[DFT (r2SCAN)] tetragonal Pd₅AgP (No. 123), Ag_Pd + Pd_Ag antisite pair, charge: 0: energy to exchange two nearby atoms = 0.09 eV
[DFT (r2SCAN)] CrB-type VB (Cmcm), B and V on each other's sites, charge: 0 (remark: ends as another defect, in which an exchanged atom lies far from the site that it was given): energy to exchange two nearby atoms = 8.14 eV
[DFT (r2SCAN)] FeB-type ZrGe, Ge_Zr + Zr_Ge antisite pair, charge: 0: energy to exchange two nearby atoms = 4.94 eV
[DFT (r2SCAN)] orthorhombic BaFe₂OS₂ (No. 59), Ba_Fe + Fe_Ba antisite pair, charge: 0 (remark: ends as another defect, in which an exchanged atom lies far from the site that it was given): energy to exchange two nearby atoms = 3.43 eV
[r²SCAN+rVV10] GeAs4Te7 (P-3m1), As and Ge on each other's sites, charge: 0: energy to exchange two nearby atoms = 0.08 eV
[DFT (r2SCAN)] tetragonal Sr₂CaBN₃ (No. 123), Ca_Sr + Sr_Ca antisite pair, charge: 0: energy to exchange two nearby atoms = -0.15 eV
[r²SCAN+U] ilmenite-type NiTiO₃, Ni_Ti + Ti_Ni antisite pair, charge: 0: energy to exchange two nearby atoms = 1.21 eV